{"compound": "Fe3Ir4", "space_group": "I4/mmm, tetragonal", "method": "MACE-MPA-0 (machine-learned potential)", "cell volume V (Z = 2) [Å³]": 187.6}
{"compound": "Ti3Ir2Zn3", "space_group": "P-62m, hexagonal", "method": "r²SCAN", "unit cell volume (8 atoms) [Å³]": 125.0}
{"compound": "LiNi2Ge", "space_group": "Immm, orthorhombic", "method": "PBEsol", "cell volume [Å³]": 87.76, "number of formula units Z": 2}
{"compound": "Ba2Pt3HgSn4", "space_group": "P-4m2", "method": "HSEsol+SOC", "volume of the conventional unit cell (Z = 1) [Å³]": 241.4}
{"compound": "PtCu2Ga", "space_group": "P4/mmm, tetragonal", "method": "SCAN", "unit cell volume [Å³]": 51.47, "number of atoms in the cell": 4}
{"compound": "Sc2Sn2O5", "space_group": "P-1, triclinic", "method": "r²SCAN+rVV10", "conventional cell volume [Å³]": 275.2, "number of atoms in the cell": 18}
{"compound": "Hg2ZnSe2Te", "space_group": "Immm, orthorhombic", "method": "PBEsol", "unit cell volume [Å³]": 272.8, "number of atoms in the cell": 12}
{"compound": "MgCd2ZnO4", "space_group": "Amm2", "method": "PBEsol", "cell volume (16 atoms) [Å³]": 233.4, "volume per atom [Å³]": 14.59}
{"compound": "SmScSi", "space_group": "I4/mmm, tetragonal", "method": "r²SCAN", "unit-cell volume [Å³]": 300.3, "number of atoms in the cell": 12, "volume per atom [Å³]": 25.02}
{"compound": "Li9Zn2P2F7", "space_group": "P4/nmm, tetragonal", "method": "r²SCAN", "unit-cell volume (80 atoms) [Å³]": 836.8, "volume per atom [Å³]": 10.46}
{"compound": "SrB2S4", "space_group": "P21/c, monoclinic", "method": "r²SCAN", "volume of the conventional unit cell (28 atoms) [Å³]": 532.0, "volume per atom [Å³]": 19.00}
{"compound": "B23C18N23", "space_group": "P-6m2, hexagonal", "method": "r²SCAN", "unit cell volume (Z = 1) [Å³]": 594.6}
{"compound": "K4OBr2", "space_group": "I4/mmm, tetragonal", "method": "r²SCAN", "unit cell volume [Å³]": 436.7, "number of formula units Z": 2}
{"compound": "TaTiMo5Pd", "space_group": "Immm, orthorhombic", "method": "r²SCAN", "volume of the conventional unit cell (Z = 2) [Å³]": 253.2}
{"compound": "In2Te3", "space_group": "R-3c", "method": "PET-MAD-S 1.6 (machine-learned potential)", "unit-cell volume (hexagonal axes) [Å³]": 975.7, "number of atoms in the cell": 30}
{"compound": "ScAg2", "space_group": "I4/mmm, tetragonal", "method": "r²SCAN", "cell volume (6 atoms) [Å³]": 111.4}
{"compound": "LiPdP", "space_group": "F-43m, cubic", "method": "MACE-MPA-0 (machine-learned potential)", "unit cell volume (12 atoms) [Å³]": 185.4}
{"compound": "BaAgNiAl5", "space_group": "C2/m, monoclinic", "method": "PBEsol", "unit cell volume [Å³]": 610.6, "number of formula units Z": 4, "volume per atom [Å³]": 19.08}
{"compound": "B2 MgAg", "space_group": "Pm-3m, cubic", "method": "PBE+D3(BJ)", "unit cell volume (Z = 1) [Å³]": 34.89}
{"compound": "rocksalt RbCl", "method": "SevenNet-0 (machine-learned potential)", "volume of the conventional unit cell [Å³]": 302.5, "number of formula units Z": 4}
{"compound": "BeCO3", "space_group": "P3121, trigonal", "method": "r²SCAN+rVV10", "conventional cell volume (Z = 3) [Å³]": 128.2, "volume per atom [Å³]": 8.550}
{"compound": "LiSrCu", "space_group": "C2/m, monoclinic", "method": "r²SCAN", "unit cell volume (Z = 4) [Å³]": 323.4}
{"compound": "In3GaScAlP6", "space_group": "C2, monoclinic", "method": "HSE06", "volume of the conventional unit cell (24 atoms) [Å³]": 572.4}
{"compound": "Hg2Ge", "space_group": "Fm-3m", "method": "r²SCAN", "cell volume (Z = 4) [Å³]": 295.5}